First-principles data

Within HSE06 + spin-orbit coupling, electrons in rhombohedral BiAsSe₃ [R3m, no. 160] is found to have a peak thermoelectric power factor per relaxation time at 300 K of 3.3 ×10¹⁰ W/(m K² s), a peak thermoelectric power factor per relaxation time at 600 K of 12 ×10¹⁰ W/(m K² s) and a peak thermoelectric power factor per relaxation time at 900 K of 31 ×10¹⁰ W/(m K² s).
Fm-3m NaCl(100) on I23 Bi12SiO20(110) was studied in r2SCAN+rVV10 with HSE06 band edges, where its ΔEv (NaCl relative to Bi₁₂SiO₂₀) equals -0.909 eV and its ΔEc (NaCl relative to Bi₁₂SiO₂₀) equals 2.41 eV.